We ran r²SCANh on C$_3$Si (space group Pmma) (+4.5% biaxial strain parallel to (001)) and found that its volume is 8.5 Å³ per atom.
We ran r²SCAN+rVV10 on SnW$_2$Se$_6$ (space group P3) and found that its calculated band gap is 0.00 eV.